Compound  Space group  Case  Method  Remark  Result
SrInAlO4  Cmcm, No. 63  -  r2SCAN  -  magnetization M 0.0 μ_B/atom
Cu2ZnSiSe2S2  C2, No. 5  at 300 K  r2SCAN  -  κ_ph 5.7 W m-1 K-1; lattice thermal conductivity κ_pure of isotopically pure material 5.8 W m-1 K-1; lattice thermal conductivity κ_L for 100 nm grains 2.3 W m-1 K-1; lattice component of thermal diffusivity 3.0 mm²/s; volumetric specific heat at constant volume 1.93 MJ/(m³ K); specific-heat-weighted anharmonic phonon linewidth in percent of frequency 2.4
La2Mo2O9  P1, No. 1  p-type carriers  HSE06+SOC  The holes are so heavy that they may hop rather than move in bands, which the calculation assumes  largest ratio of power factor to scattering time at 300 K 8.6 ×10¹⁰ W/(m K² s); largest ratio of power factor to scattering time at 600 K 10 ×10¹⁰ W/(m K² s); largest ratio of power factor to scattering time at 900 K 9.6 ×10¹⁰ W/(m K² s)
LaYPdZn  Amm2, No. 38  -  PBEsol  -  mean atomic volume 24 Å^3/atom
BiB3O6  Pca21  B vacancy, site 4a at 0.0 0.82 0.08, in the growth that favours it most  r2SCAN with HSE06 band edges  further charges may be stable  ΔE_f(q = +3) with the Fermi energy at the VBM 1.87 eV; ΔE_f(q = +2) with the Fermi energy at the VBM 2.69 eV; ΔE_f(q = +1) with the Fermi energy at the VBM 3.46 eV; ΔE_f(q = 0) with the Fermi energy at the VBM 4.80 eV; ΔE_f(q = -1) with the Fermi energy at the VBM 6.16 eV; ΔE_f(q = -2) with the Fermi energy at the VBM 7.80 eV
Cs3KAu6S5  P31m  -  r2SCAN+rVV10  -  ΔE_hull 15 meV per atom; cohesion energy 3.49 eV/atom; ρ_calc 6.44 g cm⁻³; ΔE_f with SOC -0.704 eV/atom
Cs5TcO4Cl2  Amm2, No. 38  -  r2SCAN+rVV10  -  electron effective mass m_n* (density of states) 2.5 m₀; effective density of states at the conduction band edge at 300 K 9.9e+19 cm⁻³; separation between the lowest conduction band and the next one of the same spin 0.02 eV; hole mass 35 m₀; density-of-states mass m_d* for holes 13 m₀; hole effective density of states (Nv) at 300 K 1.1e+21 cm⁻³
InP  -  carbon-magnesium pair (CP–MgIn)  HSE06  shallow levels aren't counted  lowest stable net charge -2 e
Au3Cu/zinc oxide (000-1) stack  -  -  r2SCAN with HSE06 band edges  this method failed its lab check  n-type SBH 0.70 eV; p-type SBH 1.79 eV
ZnY2Pd3  P4/mmm, No. 123  -1% biaxial strain in the (001) plane  HSE06  doubtful: the k-mesh, or the interpolation on it, may be too coarse  mean density of states in a window of roughly ±0.2 eV centred on E_F 0.472 states/eV per atom; ΔE vs. the undeformed cell 1.796 meV per atom; direction-averaged in-plane stress σ_ip (positive for tension) -1.260 GPa
GeB2Se5  Pmmn, No. 59  -  r2SCAN+rVV10  -  formation energy per atom -0.2 eV/atom
NbMo2C2  R-3m  -  r2SCAN  -  formation energy per atom -0.3 eV/atom
In2AlPSb2  Cm, No. 8  at 2 GPa  PBEsol  -  theoretical minimum vertical band gap 0.412 eV
Gd5S7  C2/m  -  r2SCAN+rVV10  the magnetic order is undecided  largest local moment 6.98 μB; μ_0M_s 0.00 T; modulus of the electron spin polarization P(E_F) 0.00 %; ferromagnetic stabilization energy relative to the lowest competing magnetic order -9 meV per magnetic atom
Na3Ni2OsO6  C2/m, No. 12  -  r2SCAN+U  -  conduction-band effective mass 1.40 m₀
KNa2NpCl6  R3, No. 146  -  r2SCAN+rVV10  -  ΔE_hull 60 meV per atom; cohesion energy 3.88 eV/atom; ρ_calc 3.15 g cm⁻³; ΔE_f with SOC -2.262 eV/atom